First-principles data

* orthorhombic Al4 As1 Sb3 (space group Amm2, No. 38): DFT (r2SCAN) cell volume V 443.9 Å³, number of formula units Z 2
* tetragonal Cd9 Mg2 Sr1 (space group I4<sub>1</sub>/amd, No. 141): DFT (r2SCAN) cell volume V 1104 Å³, number of atoms in the cell 48, volume per atom 23.01 Å³
* cubic Mo1 Si1 (space group Pm-3m, No. 221): DFT (r2SCAN) cell volume V (2 atoms) 27.80 Å³
* rhombohedral Cd1 O3 Po1 (space group R3c, No. 161): r2SCAN+rVV10 cell volume V (hexagonal axes) 438.6 Å³, number of formula units Z 6, volume per atom 14.62 Å³